First-principles data

r2SCAN+rVV10 run on monoclinic V4S7 (No. 12) (remark: the magnetic order is undecided) finished: magnetic moment per formula unit = 6.66 μB
PBE run on Zr5CuAs3 (P63/mcm) finished: net magnetic moment = 0.00 μB per formula unit
r2SCAN+rVV10 run on Cd12Zn4TeSe15 (R3m) finished: net moment = 0.00 μB/formula unit
r2SCAN run on Ga2Al7 (Immm) finished: magnetic moment per formula unit = 0.00 μB